Q: What does r2SCAN+rVV10 give for Cs3RbAg4 [Im-3m, No. 229]?
A: The net moment is 0.00 μB per atom.

Task: estimate the PBE result for CsSiI3 [R3m].
Answer: net moment 0.00 μB per atom

Q: What does r2SCAN give for Ba2TaO3(BO3) [Cmcm, No. 63]?
A: The net moment is 0.00 μB per atom.

Task: estimate the PBEsol result for Fe3CoPdNi [Cm, No. 8].
Answer: net moment 1.73 μB per atom

Task: estimate the HSE06 result for BaHfF6 [Fm-3m].
Answer: net moment 0.00 μB per atom

Q: What does r2SCAN+U+rVV10 give for CsCoCl4 [P21/c, No. 14]?
A: The net moment is 0.33 μB per atom.

Task: estimate the r2SCAN result for ScGa2 [Cmmm, No. 65].
Answer: net moment 0.00 μB per atom

Task: estimate the r2SCAN result for CaBO2(OH) [P21, No. 4].
Answer: net moment 0.00 μB per atom

Task: estimate the PBE result for Na4UO5 [I4/m, No. 87].
Answer: net moment 0.00 μB per atom

Q: What does r2SCAN give for LiAlB2 [R-3m]?
A: The net moment is 0.00 μB per atom.

Task: estimate the r2SCAN+rVV10 result for Cs2CoMnF6 [Fm-3m, No. 225].
Answer: net moment 0.20 μB per atom
As measured, Cs2CoMnF6 (12R, R-3m) has a saturation moment per atom of 0.199 μB.

Task: estimate the r2SCAN+U+rVV10 result for KMn2Cl6 [I-42m, No. 121].
Answer: net moment 1.00 μB per atom

Task: estimate the r2SCAN+rVV10 result for Na6LiSe3Cl [P63mc].
Answer: net moment 0.00 μB per atom

Q: What does PBEsol give for Tl2BaHgF6 [R3, No. 146]?
A: The net moment is 0.00 μB per atom.

Q: What does r2SCAN+rVV10 give for LiCl [P63mc, No. 186]?
A: The net moment is 0.00 μB per atom.

Q: What does r2SCAN give for Pd3Bi5Sb [P31m, No. 157]?
A: The net moment is 0.00 μB per atom.

Q: What does r2SCAN give for NaTlO [P63mc]?
A: The net moment is 0.00 μB per atom.

Task: estimate the HSEsol result for Cs2ThBr6 [Fm-3m].
Answer: net moment 0.00 μB per atom

Task: estimate the r2SCAN+rVV10 result for Sr3I4 [P63/mmc, No. 194].
Answer: net moment 0.00 μB per atom

Task: estimate the r2SCAN+U+rVV10 result for SrMnO(BO3) [Pnma, No. 62].
Answer: net moment 0.00 μB per atom

Task: estimate the r2SCAN+D4 result for LuHgSeBr [Cmcm, No. 63].
Answer: net moment 0.00 μB per atom

Task: estimate the r2SCAN result for GdHg5 [P6322, No. 182].
Answer: net moment 0.00 μB per atom

Task: estimate the r2SCAN+D4 result for (CNCl)4(CCl4) [P-4, No. 81].
Answer: net moment 0.00 μB per atom

Task: estimate the r2SCAN result for Li2CuAsO4 [Pmn21, No. 31].
Answer: net moment 0.00 μB per atom

Task: estimate the r2SCAN result for NaTl(IO3)2 [R3, No. 146].
Answer: net moment 0.00 μB per atom

Task: estimate the r2SCAN+rVV10 result for BaZnSiS4 [Ama2].
Answer: net moment 0.00 μB per atom

Task: estimate the PBE result for Mn2(OH)3Br [R-3m, No. 166].
Answer: net moment 0.00 μB per atom

Task: estimate the r2SCAN result for Ba3WO6 [P-1, No. 2].
Answer: net moment 0.00 μB per atom

Q: What does r2SCAN+rVV10 give for Cs2Li3I5 [C2/m, No. 12]?
A: The net moment is 0.00 μB per atom.

Task: estimate the r2SCAN result for Ni3Te2S2 [R-3m, No. 166].
Answer: net moment 0.00 μB per atom

Q: What does r2SCAN+rVV10 give for ThSb [Fm-3m]?
A: The net moment is 0.00 μB per atom.

Task: estimate the r2SCAN result for MnCoNi3Ga4 [P4/mmm, No. 123] (remark: the magnetic order is undecided).
Answer: net moment 0.56 μB per atom